Computed values

Task: estimate the r2SCAN+rVV10 result for Cs2LiInAs2 [#72].
Answer: occupied As 4s band centre relative to the VBM -9.66 eV, As 4p orbital occupancy per atom 4.3 and occupied As 4p band centre relative to the VBM -1.45 eV

Q: What does r2SCAN+rVV10 give for TiTeSe4 [#12]?
A: The occupied Se 4p band centre relative to the VBM is -3.15 eV.

Q: What does r2SCAN+rVV10 give for BaAg2SiTe2S2 [C2]?
A: The occupied Te 5s band centre relative to the VBM is -11.60 eV, the Te 5p orbital occupancy per atom is 4.7, the occupied Te 5p band centre relative to the VBM is -3.07 eV, the S 3p orbital occupancy per atom is 4.9 and the occupied S 3p band centre relative to the VBM is -4.01 eV.

Task: estimate the r2SCAN+rVV10 result for Ba2CaGa2P4 [#12].
Answer: occupied P 3p band centre relative to the VBM -2.14 eV

Task: estimate the r2SCAN+rVV10 result for Ba2AsS3Br [#62].
Answer: occupied S 3p band centre relative to the VBM -1.76 eV, Br 4p orbital occupancy per atom 5.8 and occupied Br 4p band centre relative to the VBM -2.45 eV

Q: What does r2SCAN+rVV10 give for BaNdAgS3 [#63]?
A: The occupied S 3p band centre relative to the VBM is -2.04 eV.

Q: What does r2SCAN+rVV10 give for Ba2As2Se5 [#46]?
A: The occupied Se 4p band centre relative to the VBM is -1.96 eV.

Q: What does r2SCAN+rVV10 give for KAgZrTeSeS [#11]?
A: The occupied S 3p band centre relative to the VBM is -3.31 eV.

Q: What does r2SCAN give for Rb2Rh2US6 [#12]?
A: The occupied U 5f band centre relative to the VBM is -0.67 eV, the S 3p orbital occupancy per atom is 4.5 and the occupied S 3p band centre relative to the VBM is -3.50 eV.

Task: estimate the r2SCAN+rVV10 result for Ag8GeTe6 [#31].
Answer: occupied Te 5s band centre relative to the VBM -11.35 eV, Te 5p orbital occupancy per atom 4.6 and occupied Te 5p band centre relative to the VBM -2.84 eV

Q: What does r2SCAN+rVV10 give for RbTlCu2Se2 [#63]?
A: The occupied Cu 3d band centre relative to the VBM is -2.19 eV, the Se 4p orbital occupancy per atom is 4.8 and the occupied Se 4p band centre relative to the VBM is -2.31 eV.

Q: What does r2SCAN+rVV10 give for Ag2SbBr5 [#8]?
A: The occupied Br 4p band centre relative to the VBM is -2.44 eV.

Q: What does r2SCAN+rVV10 give for RbTlHg2Cl6 [#15]?
A: The occupied Hg 5d band centre relative to the VBM is -5.80 eV, the Cl 3p orbital occupancy per atom is 5.6 and the occupied Cl 3p band centre relative to the VBM is -1.92 eV.